First-principles data

Crystal  Space group  Case  Theory  Width of the acceptor-related luminescence band at room temperature [eV]  Defect electron-phonon coupling strength (Huang-Rhys S)
KAsS$_{2}$  R$\bar{3}$, #148  P incorporated on the S sublattice (P$_{\mathrm{S}}$)  the study of a defect (r2SCAN+rVV10, along one configuration coordinate)  0.35  10.2
CuMgZn2AlSe2S3  C2221  As on Se's site  the study of a defect (r2SCAN, along one configuration coordinate)  0.35  14.2